Simulation summary

* Fe5Si3 (P63/mcm), Sb substituting for Fe (15-fold site), 1 in 20: vdW-DF2 (remark: doubtful: it includes the strain energy of another functional's geometry) substitution energy 3.8 eV
* cadmium beryllium oxide (Cd₂BeO₃) (P4̄2₁m): r²SCAN density 6.85 g/cm³, energy above competing phases 82 meV/atom, cohesive energy 4.16 eV/atom
* GdWO₄I (C2/m): r²SCAN other spins edge below the valence band top 0.02 eV, other spins edge above the conduction band bottom 0.01 eV
* intermetallic Y₂Zn₂In (P4/mbm): r²SCAN (remark: doubtful) density of states within about 0.2 eV of the Fermi level 0.616 states/eV per atom
* intermetallic Ti₆PtAu (Pm3̄), point defect Pd_Au, 1 in 4: SG4 density of states within about 0.4 eV of the Fermi level 1.218 states/eV per atom
* sodium actinium tungsten oxide (NaAcW₂O₈) (I4̄): r²SCAN nearest neighbours (W–O) 1.78 Å, nearest neighbours (Ac–O) 2.56 Å, nearest neighbours (Na–O) 2.56 Å
* dysprosium iodide (DyI₃) (C2/m): r2SCAN+rVV10 shifted to the HSE06 gap (remark: 4f levels left out) onset of direct absorption at 1 per μm 3.96 eV, calculated onset above band gap 0.43 eV, onset of direct absorption at 10 per μm 4.14 eV, direct absorption at 589 nm 0.00 per μm, efficiency of an ideal solar cell 0.5 μm thick by direct absorption 0.1 %
* Sc₅CuSe₆S₂ (R3m), +1% biaxial strain in the (0001) plane: r²SCAN volume 24 Å³/atom
* LaBi₂O₄Cl (P4/mmm): HSE06 net moment 0.0 μB/atom
* Ca2LaCu4Ga2 (C2/m): r²SCAN interband ε2 (3 eV) 6.2, interband ε2 (5 eV) 6.3
* hexagonal MoTe₂(0001) on top of hexagonal WS₂(0001), lattice match 2: r2SCAN+rVV10 work of separation 0.310 J/m², shortest distance across 3.60 Å, interface dipole -0.0662 eV
* RhSi₃P₃ (P2₁): r2SCAN+SOC undoped Seebeck coefficient (900 K) -99 μV/K